Simulation summary

Crystal & Space group & Theory & Unit cell volume [Å³] & Number of formula units Z \\
\hline
aluminium oxide & Pbcn & GGA-PBE & 171.4 & 4 \\